Calculated properties

| compound | symmetry | case | functional | computed Eg [eV] | experimental value |
|---|---|---|---|---|---|
| BeZnSTe | R3m | +1.6% uniaxial strain along [0001] | DD-RSH-CAM | 1.79 | - |
| MgHfPdZn | F-43m | - | r2SCAN meta-GGA | 0.00 | - |
| Ta5Rh | P4/mmm | +1% biaxial strain in the (001) plane | HSE12 | 0.00 | - |
| NbRhAu(110) surface | I4mm | 9.5 Å film | MGGAC | 0.00 | - |
| cubic LaAlO3 | Pm-3m | - | HSE06 hybrid DFT | 4.88 | LaAlO3 (amorphous): band gap = 5.6 eV |
| V3CoGaTe8 | R3m | - | PBEsol+DMFT | 0.00 | - |
| Sc2CuGa3 | P3m1 | on the lattice of Sc2AuGa3 | r2SCAN+SOC | 0.00 | - |
| CaLa2B10O19 | C2 | - | r2SCAN meta-GGA | 5.37 | band gap = 8.3 eV |